When cubic GaAs(110) covered by tetragonal InGaP2(100) [zincblende (110)] is calculated with r²SCAN+rVV10, the work of separation is 1.84 J m⁻², the minimum distance across the interface is 2.35 Å and the interfacial dipole is 0.18 eV.
When Mn6O7F5 (No. 1) is calculated with r²SCAN+U, the electron DOS mass mde is 12 m_0, the 300 K effective density of conduction-band states NC is 1e+21 cm^-3, the separation between the lowest conduction band and the next one of the same spin is 0.18 eV, the mh* is 15 m_0, the hole DOS mass mdh is 9.7 m_0 and the effective DOS Nv (T = 300 K) is 7.6e+20 cm^-3.
We ran r2SCAN meta-GGA on Cu3Se2Br (No. 9) and found that its average Bader volume of Cu is 14.7 Å³, its average Bader volume of Se is 27.0 Å³ and its average Bader volume of Br is 28.9 Å³.
We ran r2SCAN meta-GGA on Co3Ir5 (No. 65) and found that its C11 is 426 GPa, its C12 is 216 GPa, its C13 is 213 GPa, its C22 is 427 GPa, its C23 is 194 GPa and its C33 is 429 GPa.
When ordered Ba0.5Sr0.5Co2P4 (No. 123) ((001) in-plane biaxial strain of +3%) is calculated with PBEsol+DMFT, the max. long-lived d moment (PM state) is 0.209 Bohr magnetons, the instantaneous d-shell moment (maximum over sites) is 1.375 Bohr magnetons and the quasiparticle mass renormalisation is 1.308.
When CuAuGa2 (No. 44) is calculated with r2SCAN meta-GGA, the Cu 3d contribution to N(EF) in states per eV per Cu atom is 0.088, the Au 5d contribution to N(EF) in states per eV per Au atom is 0.075, the Ga 4s contribution to N(EF) in states per eV per Ga atom is 0.085 and the Ga 4p contribution to N(EF) in states per eV per Ga atom is 0.27.
We ran rMS-RPBEl on ordered Ag4Al1.5Ga1.5 (No. 6) (ordered, space group Pm, 29% unlike pairs) (remark: doubtful: it includes the strain energy of another functional's geometry) and found that its relative energy vs. the Pm ordering with 67% heteroatomic pairs is -3.139 meV/atom.
We ran r²SCAN+SOC on ordered CuIn0.5Al0.5S2 (No. 82) (remark: The undoped crystal's own electrons and holes change the coefficient by 10 μV/K or more up to 10¹⁸ per cm³ at 900 K, and the second set's often at heavier doping and lower temperature too. Those values hang on the gap, and on giving electrons and holes the same relaxation time. r2SCAN usually makes a gap too narrow. HSE06 gives these bands a gap of 2.06 eV) and found that its S (undoped, 900 K) is -494 μV/K.
When a-CoTiB (atomic ratio Co:Ti:B = 77:10:13) is calculated with r2SCAN meta-GGA (remark: a learned potential made the glass), the mass density is 8.02 g/cm3.
We ran r²SCAN+rVV10 on ordered Mg0.6Hg0.4Se (No. 119) and found that its splitting between the lowest and next conduction bands at the conduction band minimum is 2.13 eV, its minimum energy spacing between the highest and second-highest valence bands near the band edge is 0.00 eV, its hole effective mass in the lightest direction is 0.59 m_0, its hole effective mass in the heaviest direction is 20.51 m_0, its abs(Ev↑ − Ev↓) is 0.00 eV and its splitting between the top two valence bands at the VBM is 0.00 eV.
We ran r2SCAN meta-GGA on Zr6PtSn (No. 200) and found that its shear elastic modulus is 48.9 GPa, its tensile modulus is 129 GPa, its Poisson ratio (ν) is 0.32, its ρ is 8.47 g/cm3, its inverse volume compressibility is 118 GPa and its A^U is 0.61.
When a complex of an interstitial fluorine atom and substitutional calcium on the zirconium site (F_i–Ca_Zr) in monoclinic ZrO2 is calculated with PBE0 (remark: Ca_Zr–F_i(-1) can rearrange into a lower defect; the host may rearrange around Ca_Zr–F_i(-1); Ca_Zr–F_i can rearrange into a lower defect; the host may rearrange around Ca_Zr(0); F_i can rearrange into a lower defect), the complex binding energy for Ca_Zr[0] + F_i[−] -> (Ca_Zr–F_i)[−] (energy cost of separating the pair) is 1.80 eV.
When hole carriers in MgAgAs-type ErPtSb is calculated with HSE06 hybrid DFT, the Seebeck coefficient at 300 K and a carrier concentration of 1e+18 cm⁻³ is 439 μV/K, the Seebeck coefficient at 300 K and a carrier concentration of 1e+19 cm⁻³ is 246 μV/K, the Seebeck coefficient at 300 K and a carrier concentration of 1e+20 cm⁻³ is 87 μV/K and the Seebeck coefficient at 300 K and a carrier concentration of 1e+21 cm⁻³ is 23 μV/K.
We ran HSE06 hybrid DFT on LiBaYTe3 (No. 63) and found that its theoretical Eg^dir is 1.78 eV, its theoretical band gap with SOC is 1.28 eV and its theoretical minimum vertical band gap in the presence of SOC is 1.63 eV.
When CaPdF6 (No. 148) is calculated with r²SCAN+rVV10, the ρ is 3.98 g/cm3, the energy above the convex hull of competing phases is -74 meV/atom and the cohesive energy (E_coh) is 4.05 eV per atom. Experimentally, CaPdF6 (R-3) has a density of 3.81 g/cm³ (LiSbF6 type, X-ray).
We ran r²SCAN+U on Mg2Cr2O7 (No. 2) and found that its C11 is 162 GPa, its C12 is 64.0 GPa, its C13 is 61.2 GPa, its C22 is 145 GPa, its C23 is 53.6 GPa and its C33 is 171 GPa.
We ran r²SCAN+SOC on electrons in the conduction band of Cu2HfSeS2 (No. 12) (remark: The undoped crystal's own electrons and holes change the coefficient by 10 μV/K or more up to 10¹⁸ per cm³ at 900 K, and the second set's often at heavier doping and lower temperature too. Those values hang on the gap, and on giving electrons and holes the same relaxation time. r2SCAN usually makes a gap too narrow) and found that its Seebeck coefficient at 600 K and a carrier concentration of 1e+18 cm⁻³ is -603 μV/K, its Seebeck coefficient at 600 K and a carrier concentration of 1e+19 cm⁻³ is -406 μV/K, its Seebeck coefficient at 600 K and a carrier concentration of 1e+20 cm⁻³ is -216 μV/K and its Seebeck coefficient at 600 K and a carrier concentration of 1e+21 cm⁻³ is -45 μV/K.
We ran r²SCAN+U on Ca2Cr2O7 (No. 2) and found that its C24 is -1.1 GPa, its C25 is -5.3 GPa, its C26 is -19.6 GPa, its C34 is -5.3 GPa, its C35 is -2.6 GPa and its C36 is -10.0 GPa.
When La3RhGa (C2/m) is calculated with r2SCAN meta-GGA, the C46 is 8.4 GPa.
When a 2D sheet of ordered SnSe0.75Te0.25 (biaxially strained in plane by +2.25%) is calculated with HSE06 hybrid DFT, the theoretical energy band gap is 1.64 eV.
When La3AlSe6 (No. 36) is calculated with r²SCAN+rVV10 and r²SCAN, the centre of the most intense infrared absorption band is 362 1/cm, the IIR of the strongest band is 429 km/mol, the total IR intensity is 3065 km/mol and the highest polar LO phonon frequency is 381 1/cm.
When TlUF5 (P21/c) is calculated with r²SCAN+U, the net magnetic moment μ is 0.29 μ_B/atom.
When substitutional lithium on the mercury site (Li_Hg) in ordered Mg0.5Hg0.25Zn0.25S (No. 121) is calculated with r²SCAN with HSE06 band edges (remark: further charges may be stable), the 300 K emission peak width (FWHM) for capture of a CBM electron by the 0 charge state is 0.49 eV.
When a neutral tellurium vacancy defect (Vac_Te) in PbSn3Te4 (No. 221) (Wyckoff position 1b (0.5, 0.5, 0.5), in the Te-rich limit) is calculated with r²SCAN+rVV10, the E_form is 2.12 eV.
When Sr2CdAsP (Cmc21) is calculated with HSE06 hybrid DFT, the theoretical energy band gap is 1.39 eV.
When MgHfRh2 (Fm-3m) is calculated with r2SCAN meta-GGA, the reflectivity at 450 nm is 43 %, the reflectivity at 550 nm is 27 %, the reflectivity at 633 nm is 61 % and the reflectivity at 650 nm is 64 %.
We ran Boltzmann equation in r²SCAN on A-site-ordered spinel LiInCr4S8 (remark: without scattering by spins) and found that its κph anisotropy ratio (max/min, 300 K, r2SCAN-BTE) is 1.00, its worst-direction phonon thermal conductivity kph at 300 K (Boltzmann transport, r2SCAN) is 15.23 W m-1 K-1 and its Tr(κL)/3 (r2SCAN, T = 300 K) is 15.2 W m-1 K-1.
When the PtTe2–SnSe monolayer interface is calculated with r²SCAN+rVV10, the energy per unit area to separate the interface into unrelaxed slabs is 0.383 J m⁻², the interfacial spacing is 3.231 Å, the contact work function is 4.394 eV and the vacuum level change (sheet-covered minus bare surface) is -0.124 eV.
When NiAg5 (Cmmm) is calculated with HSE06 hybrid DFT, the density of electronic states g(E) within roughly 0.2 eV on either side of the Fermi level is 0.266 states/eV per atom.
We ran r2SCAN meta-GGA on La6CoHg2 (Amm2) and found that its bulk modulus is 42 GPa.
When electrons in Rb2SnAs2 (Ibam) is calculated with HSE06+SOC, the Seebeck coefficient at 600 K and a carrier concentration of 1e+18 cm⁻³ is -476 μV/K, the Seebeck coefficient at 600 K and a carrier concentration of 1e+19 cm⁻³ is -299 μV/K, the Seebeck coefficient at 600 K and a carrier concentration of 1e+20 cm⁻³ is -200 μV/K and the Seebeck coefficient at 600 K and a carrier concentration of 1e+21 cm⁻³ is -117 μV/K.
We ran r²SCAN+rVV10 on Zr3Co4Ge4 (Immm) (-2.4% biaxial strain in the (001) plane) and found that its density of electronic states g(E) within roughly 0.4 eV on either side of the Fermi level is 0.627 states/eV per atom, its E(ε) − E(0) is 20.07 meV/atom and its mean biaxial stress (tension positive) is -9.654 GPa.